r²SCAN+rVV10 run on Rb4OI2 (space group I4/mmm) finished: nearest-neighbour bond length d(Rb–O) = 2.68 Å, nearest-neighbour bond length d(Rb–I) = 3.72 Å
r²SCAN+rVV10 run on germanous oxide (GeO) (space group Pca21) finished: nearest-neighbour bond length d(Ge–O) = 1.92 Å
r2SCAN run on BiSn8Ba3 (space group P3m1) finished: nearest-neighbour Sn–Sn distance = 3.00 Å, nearest-neighbour bond length d(Sn–Bi) = 3.15 Å, nearest-neighbour bond length d(Ba–Sn) = 3.69 Å
r2SCAN run on CaAlSi (space group P63/mmc) finished: nearest-neighbour bond length d(Al–Si) = 2.46 Å, nearest-neighbour bond length d(Ca–Al) = 3.08 Å, nearest-neighbour bond length d(Ca–Si) = 3.15 Å